Calculated properties

Compound  Symmetry  Case  Method  Remark  Result
cubic CoMn7  Fm-3m  with the lattice vectors of CoNi7  AM05  -  net magnetic moment 0.1 μB per atom
tetragonal Y2Cu2Bi  P4/mbm  -  DFT-r2SCAN  -  field gradient Vzz (Y) -8.57 ×10²¹ V/m²; field gradient's asymmetry (Y) 0.21; field gradient Vzz (Cu) 2.94 ×10²¹ V/m²; field gradient's asymmetry (Cu) 0.38; quadrupole coupling size (Cu) 15.6 MHz; highest NQR line (Cu) 8.00 MHz
HfTiCu  I4mm  -  PET-MAD-S 1.6 (machine-learned potential)  -  shear modulus (Hill average) 51.88 GPa; Young's modulus (Hill average) 134.8 GPa; elastic constant C11 172.3 GPa; elastic constant C12 63.28 GPa; elastic constant C13 98.12 GPa; elastic constant C33 144.2 GPa
GaAl3InBAs6  Cm  -  evGW0@r2SCAN  -  calculated band gap 1.1 eV
rhombohedral Mg2HfZn9  R-3m  -  DFT-r2SCAN  metallic, and in good metals electrons carry most of the heat  bulk over shear modulus 2.13; longitudinal sound speed 4.58 km/s; transverse sound speed 2.46 km/s; mean sound speed 2.75 km/s; Debye temperature 328 K; minimum lattice thermal conductivity 0.85 W/(m K)
hexagonal Mg10Zn3Ga3  P-62m  -  DFT-r2SCAN  -  unscreened plasma energy of free electrons 4.80 eV; least unscreened plasma energy over polarisations 4.65 eV; lowest plasmon 12.19 eV; plasmonic quality −ε1/ε2 at 633 nm 1.2; sunlight absorbed by an opaque piece 18 %; daylight through a 10 nm film 15 %
Pb2(BO3)Br  P321  N on O's site  DD-RSH-CAM  -  transition level above valence band (+1/0) 1.01 eV; transition level below conduction band (+1/0) 4.24 eV; transition level above valence band (0/-1) 2.33 eV; transition level below conduction band (0/-1) 2.93 eV
orthorhombic Cu3PSe2S2  Pmn21  H_i center  DD-RSH-CAM  -  transition level above valence band (+1/-1) 1.00 eV; transition level below conduction band (+1/-1) 0.76 eV